Calculated properties

With r2SCAN+rVV10, we obtain for HfCl2 in R3m a net magnetic moment of 0.00 μB/formula unit.
Calculations on intermetallic BaCd$_2$Sn$_2$ in I4/mmm with r2SCAN yield a total magnetic moment of 0.00 μB per formula unit.
Calculations on intermetallic CoZnAl$_2$ in Cmcm with r2SCAN yield a net moment per formula unit of 0.45 μB.
With r2SCAN, we obtain for Nb5Ga2Al15 in Cmmm a magnetic moment of 0.00 μB per formula unit.
With r2SCAN+rVV10, we obtain for intermetallic LaCuAl$_3$ in I4mm a magnetic moment per formula unit of 0.00 μB.
Calculations on EuCa2Pb4 in Immm with PBEsol (remark: another spin order may be lower) yield a net moment m per formula unit of 6.98 μ_B.
With r2SCAN, we obtain for intermetallic La$_2$CoRu$_3$ in R$\bar{3}$m a net moment of 0.84 μB/formula unit.
With PBE, we obtain for half-Heusler GdPdBi (remark: in its own antiferromagnetic order) a net magnetic moment of 0.00 μB per formula unit.
With r2SCAN, we obtain for SrAuSi3 in I4mm a net magnetic moment of 0.00 μB per formula unit.
Calculations on NiMoF$_6$ (nickel molybdenum fluoride) in R$\bar{3}$ with PBEsol yield a total magnetic moment of 0.00 μB per formula unit.
With PBEsol, we obtain for ZnB2N2 in P-3m1 a net magnetic moment of 0.00 μB/formula unit.
With PBEsol+SOC, we obtain for Gd$_2$CN$_2$O$_2$ in P$\bar{3}$m1 (remark: other calculations of this phase find no net moment) a total spin moment of 13.91 μB per formula unit.
Calculations on MgMn$_2$SeTe$_2$ in Immm with HSEsol (remark: not the ground state) yield a total magnetic moment of 10.00 μB per formula unit.
Calculations on Li$_5$SnGe (lithium tin germanide) in R3m with PBEsol yield a net magnetic moment of 0.00 μB/formula unit.
With r2SCAN, we obtain for intermetallic BaCoGa$_2$ in Cmcm a total magnetic moment of 0.00 μB per formula unit.
With r2SCAN, we obtain for CsPaF$_6$ (cesium protactinium fluoride) in P6$_3$/mmc a net magnetic moment of 0.00 μB per formula unit.